DFT results

| crystal | space group | case | method | surface energy [J/m²] |
|---|---|---|---|---|
| AgCrHfS4 | Imma, #74 | (101) surface | r²SCAN | 0.68 |
| Re4As5S4 | F-43m | (100) surface | r²SCAN+rVV10 | 0.92 |
| K2ZrF6 | C2/c | (110) surface, 11.3 Å film | r²SCAN | 0.35 |
| B2MnW2 | P4/mbm, #127 | (211) surface | r²SCAN | 3.24 |
| A15 GeMo3 | - | (211) surface | r²SCAN | 2.55 |
| inverse perovskite OSnSr3 | - | (210) surface | r²SCAN+rVV10 | 1.01 |
| Ag2CrO2 | P-3m1, #164 | (01-11) surface, O termination above Ag | r²SCAN | 1.02 |
| AlBa2NdO5 | P2_1, #4 | (10-1) surface | r²SCAN+rVV10 | 1.04 |
| CuScZn | Amm2, #38 | (110) surface | r²SCAN | 1.53 |
| CoNY | P4_2/mmc, #131 | (001) surface | r²SCAN | 1.90 |
| AlNi5P | P4/mmm, #123 | (112) surface, no spin | r²SCAN | 2.05 |
| alpha-iron tetraphosphide | - | (001) surface, half a layer of P termination above P, 2 P and Fe | r²SCAN | 1.70 |